Simulation summary

Task: estimate the r²SCAN result for Ba3SrPu2O9 [C2/m].
Answer: formation energy from the elements -3.12 eV atom⁻¹

Task: estimate the r²SCAN result for Sc2ZrPd4Si4 [Immm].
Answer: elastic stiffness C11 239 GPa, elastic stiffness C12 105 GPa, elastic stiffness C13 108 GPa, elastic stiffness C22 279 GPa, elastic stiffness C23 93.2 GPa and elastic stiffness C33 273 GPa

Task: estimate the r²SCAN result for WPt2Cu [P4/mmm].
Answer: asymmetry parameter of the electric field gradient at W 0.00, EFG Vzz (Cu) 2.13 ×10²¹ V/m², asymmetry parameter of the electric field gradient at Cu 0.00, modulus of the copper nuclear quadrupole coupling e²Qq/h 11.3 MHz and highest Cu NQR frequency 5.66 MHz

Task: estimate the rev-vdW-DF2 result for a two-dimensional structure of vanadium(IV) sulfide [Cmce] (3-layer-thick film).
Answer: cleavage energy 0.43 J/m^2

Q: What does r2SCAN with HSE06 band edges give for Zn_Mg in ordered Mg0.25Zn0.75S [P-43m] (optimal growth conditions for forming the defect) (remark: Its formation energy is below zero at every Fermi level, so either the crystal takes up this defect in bulk, or a competing phase that would limit it isn't listed)?
A: The energy of defect formation with the Fermi level at the gap centre is -0.11 eV.

Q: What does r2SCAN shifted to the HSE06 gap give for TiSi2-type RuAl2?
A: The static index of refraction (electronic only) is 4.21, the high-frequency dielectric constant ε∞ is 17.7, the real part of the complex refractive index at 589 nm is 5.72, the double refraction at long wavelengths is 0.400, the birefringence at a wavelength of 589 nm is 1.306 and the threshold energy for direct absorption of 1 per micrometer is 1.74 eV.

Task: estimate the r²SCAN result for Y2Pd3CuSn4 [P-4m2].
Answer: reflectivity at 450 nm 44 %, reflectivity at 550 nm 49 %, reflectivity at 633 nm 52 % and reflectivity at 650 nm 53 %

Task: estimate the GGA-PBEsol result for vanadium diphosphide [C2/m] (ε = +1.6% along [001], all other strain components zero) (remark: without LO-TO splitting).
Answer: ω_max(Γ) 449 cm⁻¹

Q: What does r²SCAN give for YAlGeO5 [Pbam]?
A: The formation energy ΔEcp relative to the most competing phases is 16 meV per atom and the E_coh per atom is 6.22 eV atom⁻¹.

Task: estimate the r²SCAN result for BaPdO3 [C2/m].
Answer: elastic stiffness C46 4.5 GPa

Task: estimate the r²SCAN result for Mg3Sb [Pm-3m].
Answer: CIE L* 78, CIELAB a* (+ red, − green) 11, yellowness (b*) -8 and chroma in the CIE L*a*b* colour space 13

Task: estimate the DFT-LDA result for ordered Zr1.75Ti0.25N [Imm2] (remark: doubtful: it includes the strain energy of another functional's geometry).
Answer: formation energy from the elements -1.52 eV atom⁻¹